Formula, Symmetry, Functional, Remark, Result
CuCdGaS3, #8, DFT-r2SCAN, signs depend on the cell's orientation, piezoelectric strain coefficient (d11) 4.0 pC/N; piezoelectric strain coefficient (d12) -1.7 pC/N; piezoelectric strain coefficient (d13) -2.2 pC/N; piezoelectric strain coefficient (d15) -1.3 pC/N; piezoelectric strain coefficient (d24) 2.9 pC/N; piezoelectric strain coefficient (d26) -6.0 pC/N
ordered In0.5Ga1.5O3, #8, DFT-r2SCAN, signs depend on the cell's orientation, piezoelectric strain coefficient (d11) -5.7 pC/N; piezoelectric strain coefficient (d12) -10.4 pC/N; piezoelectric strain coefficient (d13) -0.7 pC/N; piezoelectric strain coefficient (d15) 12.4 pC/N; piezoelectric strain coefficient (d24) 41.2 pC/N; piezoelectric strain coefficient (d26) -5.4 pC/N
Ca2ZnP2, #36, DFT-r2SCAN, signs depend on the cell's orientation, piezoelectric strain coefficient (d15) -0.9 pC/N; piezoelectric strain coefficient (d24) -12.1 pC/N; piezoelectric strain coefficient (d31) -0.5 pC/N; piezoelectric strain coefficient (d32) -13.4 pC/N; piezoelectric strain coefficient (d33) 17.9 pC/N
ordered W0.75Mo0.25Se1.5S0.5, #156, r2SCAN+rVV10 and r2SCAN, signs depend on the cell's orientation, piezoelectric strain coefficient (d15) 0.0 pC/N; piezoelectric strain coefficient (d22) 0.3 pC/N; piezoelectric strain coefficient (d31) 0.0 pC/N; piezoelectric strain coefficient (d33) 0.1 pC/N
MnSiN2, #33, r2SCAN and HSE06, signs depend on the cell's orientation, piezoelectric strain coefficient (d15) -3.9 pC/N; piezoelectric strain coefficient (d24) -2.3 pC/N; piezoelectric strain coefficient (d31) -1.4 pC/N; piezoelectric strain coefficient (d32) -2.5 pC/N; piezoelectric strain coefficient (d33) 3.2 pC/N
ZnInAlTe3Se, #1, r2SCAN+rVV10 and r2SCAN, signs depend on the cell's orientation, piezoelectric strain coefficient (d11) -0.9 pC/N; piezoelectric strain coefficient (d12) 0.6 pC/N; piezoelectric strain coefficient (d13) 0.6 pC/N; piezoelectric strain coefficient (d14) -4.4 pC/N; piezoelectric strain coefficient (d15) 1.7 pC/N; piezoelectric strain coefficient (d16) -0.2 pC/N
MgAl4S7, #31, DFT-r2SCAN, signs depend on the cell's orientation, piezoelectric strain coefficient (d15) 19.4 pC/N; piezoelectric strain coefficient (d24) 10.7 pC/N; piezoelectric strain coefficient (d31) 3.4 pC/N; piezoelectric strain coefficient (d32) 3.4 pC/N; piezoelectric strain coefficient (d33) -1.4 pC/N
Mg2Sn3O8, #186, DFT-r2SCAN, signs depend on the cell's orientation, piezoelectric strain coefficient (d15) -1.2 pC/N; piezoelectric strain coefficient (d31) 1.3 pC/N; piezoelectric strain coefficient (d33) -5.6 pC/N
Ni2Mo3O8, P63mc, r2SCAN+U and HSE06, signs depend on the cell's orientation, piezoelectric strain coefficient (d15) 18.7 pC/N; piezoelectric strain coefficient (d31) 0.3 pC/N; piezoelectric strain coefficient (d33) 0.4 pC/N
laffittite (AgHgAsS3), -, DFT-r2SCAN, signs depend on the cell's orientation, piezoelectric strain coefficient (d11) 0.0 pC/N; piezoelectric strain coefficient (d12) 1.2 pC/N; piezoelectric strain coefficient (d13) 2.5 pC/N; piezoelectric strain coefficient (d15) 12.3 pC/N; piezoelectric strain coefficient (d24) 6.3 pC/N; piezoelectric strain coefficient (d26) 5.3 pC/N
MgW4O12, #1, r2SCAN+U and HSE06, signs depend on the cell's orientation, piezoelectric strain coefficient (d11) -2.3 pC/N; piezoelectric strain coefficient (d12) 1.5 pC/N; piezoelectric strain coefficient (d13) 0.3 pC/N; piezoelectric strain coefficient (d14) 9.6 pC/N; piezoelectric strain coefficient (d15) -7.4 pC/N; piezoelectric strain coefficient (d16) -24.6 pC/N
SiBPN4, #146, DFT-r2SCAN, signs depend on the cell's orientation, piezoelectric strain coefficient (d11) -0.4 pC/N; piezoelectric strain coefficient (d14) -2.5 pC/N; piezoelectric strain coefficient (d15) 2.1 pC/N; piezoelectric strain coefficient (d22) 0.1 pC/N; piezoelectric strain coefficient (d31) 0.3 pC/N; piezoelectric strain coefficient (d33) -0.3 pC/N
orthorhombic MgGeN2, Pna21, DFT-r2SCAN, signs depend on the cell's orientation, piezoelectric strain coefficient (d15) -5.3 pC/N; piezoelectric strain coefficient (d24) -3.1 pC/N; piezoelectric strain coefficient (d31) -1.7 pC/N; piezoelectric strain coefficient (d32) -3.8 pC/N; piezoelectric strain coefficient (d33) 6.1 pC/N
Y6MgSi2S14, P3, DFT-r2SCAN, signs depend on the cell's orientation, piezoelectric strain coefficient (d11) 0.1 pC/N; piezoelectric strain coefficient (d14) 1.3 pC/N; piezoelectric strain coefficient (d15) 5.3 pC/N; piezoelectric strain coefficient (d22) 0.2 pC/N; piezoelectric strain coefficient (d31) 17.7 pC/N; piezoelectric strain coefficient (d33) -43.5 pC/N
K2ThF6, P-62m, DFT-r2SCAN, signs depend on the cell's orientation, piezoelectric strain coefficient (d11) 7.0 pC/N
SrB2Se4, #9, DFT-r2SCAN, signs depend on the cell's orientation, piezoelectric strain coefficient (d31) 6.6 pC/N; piezoelectric strain coefficient (d32) -10.2 pC/N; piezoelectric strain coefficient (d33) 10.3 pC/N; piezoelectric strain coefficient (d35) 4.8 pC/N